DFT results

lanthanum monoselenide (LaSe) (Fm-3m) by a learned potential, quasi-harmonic to first order, on a structure that the potential relaxed and DFT didn't => thermal expansion along c at 300 K by a learned potential 10.4 10⁻⁶/K
marcasite-type osmium diantimonide by a learned potential, quasi-harmonic to first order, on a structure that the potential relaxed and DFT didn't => thermal expansion along c at 300 K by a learned potential 5.8 10⁻⁶/K